Computed values

| formula | space group | case | functional | calculated photodiode Eg [eV] |
|---|---|---|---|---|
| Ba3Lu4O9 | R3 | - | HSE06, with r2SCAN's spin-orbit correction | 4.82 |
| InHf2O4N | Cmcm | wavelength: 248, thickness: 2000, diameter: 50, bias: 3, gap: HSE06, bands: semilocal | HSE06, with r2SCAN's spin-orbit correction | 4.33 |
| Ba3P2S8 | P21/c | - | HSE06, with r2SCAN's spin-orbit correction | 3.22 |